At the vdW-DF-cx level, Cs2SbBr6 (Fm-3m) shows a cell volume (36 atoms) of 1253 Å³.
At the r2SCAN level, MgPd2Sn2 (P-4m2) shows a cell volume V of 117.6 Å³ and a number of formula units Z of 1.
At the r2SCAN level, NaBa3BiO6 (R-3c) shows a unit cell volume (hexagonal axes, 66 atoms) of 1142 Å³.
According to r2SCAN+rVV10, Tl3TmSc2Se6 (C2/m) has a unit cell volume of 631.7 Å³ and a number of atoms in the cell of 24.
At the HSE06 level, Ge2Si2C (R3m) shows a unit cell volume (hexagonal axes) of 505.0 Å³ and a number of atoms in the cell of 30.
At the PBE level, Y2Co12As7 (P-6) shows a volume of the unit cell of 282.4 Å³ and a number of formula units Z of 1.
According to MACE-MPA-0 (machine-learned potential), Al2VO5 (Cmcm) has a volume of the unit cell of 333.0 Å³, a number of atoms in the cell of 32 and a volume per atom of 10.41 Å³.
According to r2SCAN, CoN (F-43m) has a conventional cell volume of 75.15 Å³ and a number of atoms in the cell of 8.
At the r2SCAN level, SrAu9Bi2 (R-3m) shows a unit cell volume (hexagonal axes, Z = 3) of 772.6 Å³.
According to PBEsol, HfSc3Ti4P4 (I4mm) has a unit cell volume (Z = 2) of 382.7 Å³.
At the PET-MAD-S 1.6 (machine-learned potential) level, In3PSb2 (P3m1) shows a conventional cell volume (Z = 1) of 190.3 Å³ and a volume per atom of 31.71 Å³.
At the PBE level, SrPbTi2O6 (Pmm2) shows a volume of the unit cell (10 atoms) of 138.5 Å³.